{"formula": "Pd2Cu", "sg": "I4/mmm, no. 139", "xc": "DFT-r2SCAN", "resistivity × MFP, worst axis [×10⁻¹⁶ Ω m²]": 10.3}
{"formula": "Hg3Cu", "sg": "I4/mmm, no. 139", "xc": "DFT-r2SCAN", "theoretical band gap [eV]": 0.0}